First-principles data

formula; space group; case; theory; VBM depth below vacuum [eV]
AsGa3P2 (010) surface; Cc, #9; film thickness 17.5 Å; r²SCAN+D4; 5.38
ordered ZnGe0.5Si0.5As2 (001) surface; I-4, #82; half a layer of As termination above ZnGe, from the bulk band edges; DFT-r2SCAN; 5.20
N2SrTi (001) surface; P4/nmm, #129; -; DFT-r2SCAN; 2.64
AgInTe3Zn (010) surface; Cm, #8; AgInTe3Zn termination above AgInTe3Zn, from the bulk band edges; DFT-HSE06; 5.21
bismuth disulfide (100) surface; P21, #4; S termination above S and BiS, from the bulk band edges; DFT-HSE06; 5.99
delafossite copper(I) aluminate (11-20) surface; R-3m, #166; CuAlO2 termination above CuAlO2, from the bulk band edges; DFT-HSE06; 5.35
germanium diselenide (010) surface; Fdd2, #43; half a layer of Se termination above Se and Ge, from the bulk band edges; DFT-HSE06; 6.41
Ba2Bi2Mg (100) surface; Cmc21, #36; Ba2Bi2Mg termination above Ba2Bi2Mg, from the bulk band edges; DFT-HSE06; 3.75
BGa4P4Sb; -; (11-20) thin film, film thickness ~8 Å, plane indexed on the ordered lattice, N replacing the outermost P atoms; DFT-r2SCAN; 4.81
lead(IV) sulfide (0001) surface; P-3m1, #164; -; r²SCAN+rVV10; 6.86
KLiO (001) surface; Cmce, #64; film thickness 12.8 Å; DFT-r2SCAN; 4.29
N6WZr3 (110) surface; Cmc21, #36; N termination above ZrN, from the bulk band edges; DFT-HSE06; 5.92
AsBaFMg; -; (100) thin film, ≈11-Å-thick layer, indices in the ordered crystal's lattice basis; DFT-r2SCAN; 3.90
BiCuLa2S5 (001) surface; Pnma, #62; Cu termination above S, from the bulk band edges; DFT-r2SCAN; 5.14
double perovskite barium indium niobate (100) surface; -; O termination above 2 Ba, from the bulk band edges; DFT-r2SCAN; 4.21
B2FeO4 (001) surface; P-1, #2; O termination above B, from the bulk band edges; DFT-HSE06; 6.64
As2Cs2Ni (010) surface; Cmcm, #63; without spin polarization; DFT-r2SCAN; 1.35
AIS (11-20) surface; R-3m, #166; AgInS2 termination above AgInS2, from the bulk band edges; DFT-r2SCAN; 5.66
Ba3Ca2N6Si2 (001) surface; C2/c, #15; Ba termination above N, from the bulk band edges; DFT-r2SCAN; 1.94
Ag2Cu2O3; I41/amd; (101) surface, ending in O over Ag3Cu, from the bulk band edges; DFT-r2SCAN; 4.92
Cu2CdGeTe2Se2; C2; (100) surface, ending in half a plane of Cu over TeSe, from the bulk band edges; DFT-HSE06; 5.02
Ba6Fe8S15 (110) surface; I4/m, #87; half a layer of Ba2S termination above S, from the bulk band edges; DFT-HSE06; 3.86
cubic stannous tungstate (110) surface; -; SnO termination above O, from the bulk band edges; DFT-HSE06; 7.10
BaFeKO3 (021) surface; Cmce, #64; BaFeO2 termination above K, from the bulk band edges; DFT-HSE06; 4.30
S2SeZr (101) surface; P21/m, #11; S termination above ZrS, Se and S, from the bulk band edges; r²SCAN+rVV10; 5.32
PbCl2-type europium dichloride (010) surface; -; film thickness 4.4 Å; DFT-HSE06; 5.50
pseudowollastonite (CaSiO3); C2/c; (010) surface, ending in Ca4Si2O10 over 2 Si, from the bulk band edges; DFT-HSE06; 7.56
CaGeO5Zr (10-2) surface; P-1, #2; O termination above O and O, from the bulk band edges; DFT-HSE06; 8.91
Br6Mn2Pb; C2/m, #12; atomically thin sheet, 1 monolayer; TASK; 6.99
MnSc2O4; Fd-3m; (110) surface, ending in half a plane of O over half a plane of Sc, half a plane of O and MnScO2, from the bulk band edges; r²SCAN+U; 5.75
CoF2; P42/mnm; (100) surface, ending in F over Co, from the bulk band edges; r²SCAN+U; 7.69